Computed values

Task: estimate the HSE06 result for Mn13Al4Sb2Si2O28 (space group C2/m, No. 12).
Answer: clamped-ion dielectric permittivity ε(∞) 3.50, refractive index (RI) 1.87, birefringence δ 0.039, reflectivity below the band gap 0.092 and αe 61.9 Å³ per formula unit
Experimentally, it has a refractive index of 1.95 (katoptrite, single crystal, at 589 nm, middle principal value).

Task: estimate the r2SCAN result for titanite-type CaAlTaO5.
Answer: clamped-ion dielectric permittivity ε(∞) 3.66, ionic part of the relative permittivity 23.7, refractive index (RI) 1.91, birefringence δ 0.065, reflectivity below the band gap 0.098 and αe 11.3 Å³ per formula unit

Q: What does r2SCAN give for CuScS2 (space group C2/m, No. 12)?
A: The clamped-ion dielectric permittivity ε(∞) is 9.05, the ionic part of the relative permittivity is 7.98, the refractive index (RI) is 3.01, the birefringence δ is 0.121, the reflectivity below the band gap is 0.251 and the αe is 12.6 Å³ per formula unit.

Task: estimate the r2SCAN result for NdNbO4 (space group C2/c).
Answer: clamped-ion dielectric permittivity ε(∞) 4.40, ionic part of the relative permittivity 16.2, refractive index (RI) 2.10, birefringence δ 0.102, reflectivity below the band gap 0.126 and αe 10.2 Å³ per formula unit